formula; space group; case; functional; result
intermetallic Co₃Rh₂; C2/m; -; DFT (r2SCAN); volume per atom 12.4 Å^3/atom
Li₂In₂SiSe₆; Cc; Al(Si) defect, growth conditions giving the lowest defect formation energy; r2SCAN+rVV10 with HSE06 band edges; "defect formation energy at the valence band maximum (q = +1) 0.74 eV; defect formation energy at the valence band maximum (q = 0) 1.19 eV; defect formation energy at the valence band maximum (q = -1) 1.84 eV"
TaVGaC (tantalum vanadium gallium carbide); P6̄m2; -; DFT (r2SCAN); "n(Ta 5d) per atom summed over filled states 3.9; DOS-weighted average of E − EF over occupied Ta 5d states -3.58 eV; n(V 3d) per atom summed over filled states 3.9; DOS-weighted average of E − EF over occupied V 3d states -2.63 eV; n(Ga 4s) per atom summed over filled states 1.2; DOS-weighted average of E − EF over occupied Ga 4s states -6.69 eV"
AgV(SO4)2; C2/m; -; r2SCAN+U; "formation energy relative to the convex hull 0.0 meV/atom; mass density 3.78 g cm⁻³"
CaCl2-type calcium bromide; Pnnm; -; r2SCAN+rVV10; "Pugh's ratio B/G 2.19; longitudinal sound velocity 3.46 km s⁻¹; transverse elastic wave velocity vt 1.85 km s⁻¹; Debye velocity 2.06 km s⁻¹; Debye temperature θD 193 K; κL,min 0.39 W/(m·K)"
SrFe(PO4)F2; P21/c; -; r2SCAN+U; "closest P–O contact distance 1.51 Å; closest Fe–O contact distance 1.93 Å; closest Fe–F contact distance 1.94 Å; closest Sr–F contact distance 2.53 Å"
intermetallic Sc₄Rh₂Ga; R3̄m; -; DFT (r2SCAN); "R(450 nm) 40 %; R(550 nm) 41 %; R(633 nm) 51 %; R(650 nm) 51 %"
GaCr₃N₂ (gallium chromium nitride); Cmcm; -; DFT (r2SCAN); "average Bader volume of Ga 17.3 Å3; average Bader volume of Cr 9.1 Å3; average Bader volume of N 9.9 Å3"